{"compound": "Ca2La3Nb3O14", "space_group": "#1", "method": "DFT-r2SCAN", "magnetization M [μ_B/atom]": 0.00}